With r²SCAN, we obtain for Re4Ta3Zr (P4/mmm, no. 123) a theoretical E_g of 0.00 eV.

With r2SCAN, intrinsic part, bands filled at 300 K, we obtain for dihafnium silicide (I4/mcm, no. 140) a spin Hall conductivity (r2SCAN) of -225 ħ/e S/cm and an unconventional spin Hall conductivity (r²SCAN, spin polarisation along the spin flow) of 110 ħ/e S/cm.

Calculations on HfTiAl6 (P4/mmm) with MACE-MPA-0 (machine-learned potential) yield an elastic tensor component C44 of 80.48 GPa, a VRH Poisson's ratio of 0.262, a longitudinal sound speed in the polycrystalline material of 6.426 km/s, a transverse acoustic velocity v_T in polycrystalline form of 3.652 km/s and a Debye temperature from elastic constants of 477.3 K.

Calculations on Ga2In (I4/mmm, no. 139) with MS-B86bl (remark: doubtful: the k-mesh, or the interpolation on it, may be too coarse) yield a density of states N(E) averaged over approximately E_F ± 0.2 eV of 0.366 states/eV per atom and a mean Fermi speed of 12.07 10⁵ m/s.

Calculations on the (010) surface of ScTeSe (Cmcm) (7.2 Å film) with HSE yield a density of states N(E) averaged over approximately E_F ± 0.2 eV of 1.473 states/eV per atom.

With r2SCAN+rVV10, we obtain for a P63/mmc BN (0001)/WSe2 monolayer stack (remark: an idealized interface; this method failed its lab check) an inverse interfacial capacitance density in the static limit of 8.6 m²/F and an excess equivalent oxide thickness Δt_eq with ions relaxed in the field of 3.0 Å.

With r²SCAN, we obtain for Ti3TaN4 (Pm-3m) (at 300 K) a median mean free path of heat carriers of 59 nm, a median group velocity of heat-carrying phonons of 3.8 km/s and a median phonon scattering time for heat-carrying modes of 21 ps.

Calculations on Hf4O27Ta6Zr2 (Amm2, no. 38) with HSE yield a theoretical minimum direct band gap of 4.58 eV, a density of 7.36 g/cm³ and an energy above the convex hull of competing phases of 13 meV atom⁻¹.